| Crystal | Space group | Case | Functional | Remark | Result |
|---|---|---|---|---|---|
| SrCa3Au2 | Pmc2_1 | - | r2SCAN | - | luminous transmittance of a 10 nm thick film 44 %; hyperbolic window width 0.00 eV; average interband dielectric loss factor ε″ over the 800–2500 nm band 30 |
| Hf6HgBi2 | P-62m | - | LDA | - | calculated bandgap energy 0.00 eV |
| Zr3V3C | Fd-3m | dilute Cu impurity | r2SCAN | it replaces V; with a chemical potential of 0.0 eV for the replaced atom | enthalpy of solution from the pure element -0.49 eV |
| 1L-GeSe/1L-HfNI | - | - | HSE06 with r2SCAN's spin-orbit shift | - | calculated band gap of HfNI 1.37 eV; calculated band gap of GeSe 1.82 eV |
| Cd3ZnTe4 | I-42m | cadmium–zinc anti-site defect pair, charge: 0 | r2SCAN+rVV10 | - | antisite pair formation energy (nearby sites) 0.04 eV |
| LuAl3C3 | P6_3/mmc | valence-band holes | HSE06 + spin-orbit coupling | - | Seebeck coefficient S at room temperature and doping concentration 1e+18 cm⁻³ 408 μV/K; Seebeck coefficient S at room temperature and doping concentration 1e+19 cm⁻³ 217 μV/K; Seebeck coefficient S at room temperature and doping concentration 1e+20 cm⁻³ 71 μV/K |
| La3Au2In4 | C2/m | - | r2SCAN | - | d_NN(Au–In) 2.81 Å; d_NN(La–Au) 3.22 Å; d_NN(La–In) 3.22 Å |
| Pd3B2 | Pmn2_1 | - | r2SCAN | - | atomic volume 12.1 A^3/atom |
| LiAgTe | F-43m | (111) surface | r2SCAN+rVV10 | - | surface energy σ 0.35 J/m² |
| KLu(SeO4)2 | R-3 | - | r2SCAN shifted to the HSE06 gap | - | direct-transition absorption onset at α = 1 × 10⁴ cm⁻¹ 6.62 eV; calculated absorption onset energy minus bandgap 0.62 eV; direct-transition absorption onset at α = 10 × 10⁴ cm⁻¹ 6.81 eV; absorption coefficient at 589 nm from direct transitions 0.00 per μm; η_max of an ideal 0.5 μm thick solar cell (direct transitions only) 0.0 % |
| Nb3CN2 | Amm2 | - | PET-OMat-S (machine-learned potential) | - | lowest optical phonon frequency at Γ (imaginary shown as negative) 191.3 cm-1 |
| Hf3C2N | P-3m1 | - | r2SCAN | - | atomic volume 12.2 A^3/atom |
| Sr2NiSi | R3m | - | r2SCAN+rVV10 | - | mean Bader charge on strontium atoms 0.91 e; mean Bader charge on nickel atoms -0.88 e; mean Bader charge on silicon atoms -0.94 e |
| tetragonal In(110)/tetragonal NbTe4(100) | - | - | r2SCAN+rVV10 | - | work of separation W_sep 0.734 J/m²; d_min (film–substrate) 2.99 Å; contact potential -0.723 eV |
| Y5PdAl4 | P4/mmm | (100)-oriented surface, top layer 5 Y, then PdAl4 and, on the other side, top layer PdAl4, then 5 Y | r2SCAN | - | γ_avg 1.47 J/m²; tensile surface stress averaged over both faces and all in-plane directions 0.9 N/m |
| ZnLi3 | Pm-3m | - | MS2 | - | calculated bandgap energy 0.00 eV |